[DFT (r2SCAN)] BaMgCuSn2 [No. 119]: unit cell volume = 265.0 Å³, number of formula units Z = 2
[DFT-PBEsol] TlVO3 [Pbcm]: unit cell volume (20 atoms) = 326.2 Å³
[DFT-PBE] SnGe7 [No. 8]: unit cell volume (16 atoms) = 411.5 Å³
[PET-OMAD-S (machine-learned potential)] Hf3N4 [No. 220]: unit cell volume = 420.8 Å³, number of formula units Z = 4
[SevenNet-0 (machine-learned potential)] 2H-Ag: unit cell volume (2 atoms) = 36.19 Å³
[r2SCAN+rVV10] Y2Mn2Te5 [No. 8]: unit cell volume (Z = 12) = 3560 Å³
[PET-OMAD-S (machine-learned potential)] Ca2SbI [No. 166]: unit cell volume (hexagonal axes, Z = 3) = 399.9 Å³
[SevenNet-l3i5 (machine-learned potential)] MnSn6 [Cmcm]: unit cell volume (Z = 4) = 713.7 Å³
[rVV10] C18H10F2N2O4 [P21/c]: unit cell volume (Z = 2) = 700.6 Å³
[DFT-PBEsol] WSe3 [No. 129]: unit cell volume (8 atoms) = 267.9 Å³
[DFT-PBE] ferroelectric LiTaO3 [No. 161]: unit cell volume (hexagonal axes, Z = 6) = 325.0 Å³, volume per atom = 10.83 Å³
[PET-OMAD-S (machine-learned potential)] La2NiZnO6 [R-3]: unit cell volume (hexagonal axes, 30 atoms) = 348.3 Å³, volume per atom = 11.61 Å³
[DFT-PBEsol] V3P [No. 223]: unit cell volume (8 atoms) = 95.39 Å³
[DFT (r2SCAN)] Pd2AuMg [P42/mmc]: unit cell volume = 254.9 Å³, number of formula units Z = 4, volume per atom = 15.93 Å³
[HSE03] ZrZnCuIn [F-43m]: unit cell volume = 277.2 Å³, number of atoms in the cell = 16
[DFT (r2SCAN)] LiAlS2 [No. 122]: unit cell volume (Z = 4) = 316.8 Å³